Simulation summary

SrGa4(112)/CdTe(110) stack
functional: r2SCAN+rVV10
d_min (film–substrate): 2.59 Å
interface dipole Δ: -0.88 eV

Hg2P2O7·2H2O (P-1)
functional: r²SCAN
ΔE(VB1–VB2): 0.06 eV

monoclinic Sn3TeSeS (P21/m, No. 11)
functional: r2SCAN+rVV10
band gap pressure coefficient: -123 meV/GPa
calculated volume deformation potential of the band gap aV: 3.36 eV
calculated derivative of the smallest direct gap with respect to ln V: 0.76 eV
K: 27.4 GPa

L12 CdPt3, on the lattice of Pt3In
functional: AM05
remark: doubtful
N(E) within ~0.2 eV of EF: 0.985 states/eV per atom
average Fermi velocity: 3.967 10⁵ m/s

tetragonal Pd7ScSr2P3 (I-4m2, No. 119)
functional: r²SCAN
electron-phonon interaction constant λel-ph: 0.30
share of the total EPC constant due to the three lowest-frequency phonon branches: 18 %
superconducting transition temperature: 0.00 K
superconducting Tc from anisotropic theory: 0.00 K
electronic specific heat coefficient γ including electron-phonon enhancement: 14 mJ/(K² mol of formula units)
D(EF) including both spins: 0.35 per eV per atom

wolframite-type WMgO4, point defect V_Mg
functional: r2SCAN with HSE06 band edges
remark: further charges may be stable
(-/2-) CTL above the VBM: 1.35 eV
(-/2-) CTL below the CBM: 3.49 eV

tetragonal In2S3 (I41/amd, No. 141), temperature: 900, bands: hse06, carriers: holes, doping: 19
functional: r2SCAN's bands fitted to HSE06's (with spin-orbit coupling)
band-gap energy of the bands employed, from HSE06 with spin-orbit coupling (SOC): 1.87 eV

monoclinic Ca5Si2N6 (C2/m, No. 12), point defect H_i, in the growth that favours it most
functional: r2SCAN with HSE06 band edges
energy of defect formation with the Fermi level at the gap centre: 1.15 eV